{"formula": "ScCrRh4In2", "sg": "P4/mmm", "xc": "r²SCAN + SOC", "magnetic anisotropy constant [MJ/m³]": 0.40, "magnetic anisotropy energy [meV per magnetic atom]": 0.32}
{"formula": "Mg3ZnO4", "sg": "P-6m2", "case": "+2% uniaxial strain along [11-20]", "xc": "r2SCAN meta-GGA", "energy relative to the unstrained cell [meV/atom]": 1.315, "uniaxial stress, positive in tension [GPa]": 1.910}
{"formula": "MoPt5", "sg": "Cmmm", "xc": "r2SCAN meta-GGA", "volume [Å³ per atom]": 15.3}
{"formula": "carbon dioxide phase I", "xc": "MACE-MPA-0 (machine-learned potential)", "remark": "doubtful: it includes the strain energy of another functional's geometry", "formation energy [eV per atom]": -1.50}
{"formula": "V (vanadium)", "sg": "P63/mmc", "xc": "r2SCAN meta-GGA", "resistivity times mean free path along worst axis [×10⁻¹⁶ Ω m²]": 29.0}
{"formula": "FrPdF5", "sg": "Imma", "xc": "HSE06 hybrid DFT", "theoretical least direct gap [eV]": 2.08, "theoretical band gap with spin-orbit coupling [eV]": 2.07, "theoretical least direct gap with spin-orbit coupling [eV]": 2.08}
{"formula": "CaAgZnSi2", "sg": "I-4m2", "xc": "r2SCAN meta-GGA", "remark": "metallic, and in good metals electrons carry most of the heat", "electronic thermal conductivity by Wiedemann Franz at 300 K [W/(m K)]": 74, "bulk over shear modulus": 1.62, "longitudinal sound speed [km/s]": 5.54, "transverse sound speed [km/s]": 3.22, "mean sound speed [km/s]": 3.58, "Debye temperature [K]": 403, "minimum lattice thermal conductivity [W/(m K)]": 0.96}
{"formula": "In3AsTeSe2", "sg": "Cm", "xc": "r²SCAN and r²SCAN+rVV10", "remark": "signs depend on the cell's orientation", "Pockels coefficient (r21) [pm/V]": 1.63, "Pockels coefficient (r33) [pm/V]": -0.95, "Pockels coefficient (r51) [pm/V]": -0.55, "Pockels coefficient (r13) [pm/V]": -0.09}
{"formula": "RbRaAs", "sg": "P63/mmc", "xc": "r2SCAN meta-GGA", "bulk modulus [GPa]": 25}
{"formula": "Li3VS3Te", "sg": "R3m", "xc": "HSE06 hybrid DFT", "volume [Å³ per atom]": 28.1}
{"formula": "Sr2ZnF6", "sg": "Cmce", "case": "(010) surface, ending in F over Sr, from the bulk band edges", "xc": "r2SCAN meta-GGA", "surface electron affinity [eV]": 1.42}
{"formula": "InGaS2", "sg": "I4/mcm", "case": "holes", "xc": "r²SCAN + SOC", "remark": "The undoped crystal's own electrons and holes change the coefficient by 10 μV/K or more up to 10²⁰ per cm³ at 300 K, up to 10²⁰ at 600 K and up to 10²⁰ at 900 K, and the second set's often at heavier doping and lower temperature too. Those values, of which some even have their sign reversed, hang on the overlap, and on giving electrons and holes the same relaxation time. r2SCAN can close a real gap. HSE06 gives these bands no gap", "Seebeck coefficient at 300 K (doping 1e+18 per cm³) [μV/K]": 0, "Seebeck coefficient at 300 K (doping 1e+19 per cm³) [μV/K]": 6, "Seebeck coefficient at 300 K (doping 1e+20 per cm³) [μV/K]": 49, "Seebeck coefficient at 300 K (doping 1e+21 per cm³) [μV/K]": 47}
{"formula": "beta-mercuric sulfide", "sg": "F-43m", "case": "S-site N (N_{S})", "xc": "r²SCAN+rVV10 with HSE06 band edges", "transition level above valence band (+3/+2) [eV]": 0.24, "transition level below conduction band (+3/+2) [eV]": 0.15}
{"formula": "La6MoO12", "sg": "R-3", "case": "O-site N (N_{O}), site 18f at 0.04 0.18 0.89", "xc": "r²SCAN with HSE06 band edges", "unpaired electrons (charge +3)": 0.00, "unpaired electrons (charge +2)": 1, "unpaired electrons (charge +1)": 0.00, "unpaired electrons (charge -1)": 0.00}
{"formula": "LaFePoO6", "sg": "P-31c", "xc": "r²SCAN+U", "nearest neighbours (Fe–O) [Å]": 2.03, "nearest neighbours (Po–O) [Å]": 2.04, "nearest neighbours (La–O) [Å]": 2.46}
{"formula": "Pd2Cu3Au3", "sg": "Immm", "xc": "r2SCAN meta-GGA", "interband ε2 (3 eV)": 9.2, "interband ε2 (5 eV)": 4.7}
{"formula": "amorphous zirconium aluminum titanium oxide (Zr0.69Al0.19Ti0.12O1.905)", "xc": "r2SCAN meta-GGA", "remark": "a learned potential made the glass", "static dielectric constant": 20.833}
{"formula": "CsCuFe2I8", "sg": "C2/m", "xc": "r²SCAN+U+rVV10", "formation energy [eV per atom]": -0.47}
{"formula": "amorphous Zr38La29Hf19Nb14 oxide", "xc": "r²SCAN+rVV10", "remark": "a learned potential made the glass; this method failed its lab check; its conductivities tend to be low", "Allen-Feldman thermal conductivity (600 K) [W/(m K)]": 0.966}
{"formula": "Ca2SnO4(101) grown on SiGe(110)", "xc": "r²SCAN+rVV10", "work of separation [J/m²]": 1.58, "shortest distance across [Å]": 1.62, "interface dipole [eV]": -2.06}
{"formula": "In5AlP6", "sg": "P3m1", "case": "on the lattice of In5AlAs6", "xc": "PET-MAD-S 1.6 (machine-learned potential)", "lowest optical phonon at the zone centre (negative if imaginary) [cm⁻¹]": 37.47}
{"formula": "SrSn2Te3", "sg": "P-3m1", "xc": "r²SCAN and r²SCAN+rVV10", "electronic permittivity": 15.1, "ionic permittivity": 106, "refractive index": 3.89, "birefringence": 0.684, "reflectance below the gap": 0.349, "electronic polarisability [Å³ per formula unit]": 40.0}
{"formula": "CaAu8In3", "sg": "R3m", "xc": "r2SCAN meta-GGA", "states at the Fermi level per eV per atom of its element (Ca 3d)": 0.38, "states at the Fermi level per eV per atom of its element (Au 5d)": 0.16, "states at the Fermi level per eV per atom of its element (In 5s)": 0.13, "states at the Fermi level per eV per atom of its element (In 5p)": 0.87}
{"formula": "Ca2MnRhO6", "sg": "P21/m", "xc": "r²SCAN+U", "nearest neighbours (Mn–O) [Å]": 1.92, "nearest neighbours (Rh–O) [Å]": 1.96, "nearest neighbours (Ca–O) [Å]": 2.28}